Computed values

Tl2YPuO6 (space group Fm-3m) by r²SCAN => net magnetization 0.0 μB/atom
C10H22Cl6Ga2Se2 (space group P-1) by r²SCAN+rVV10 shifted to the HSE06 gap => refractive index at 589 nm in a direction 19° from the a axis 1.71, principal refractive index at 589 nm (39° from b) 1.76, n (λ = 589 nm, E at 15° to c) 1.79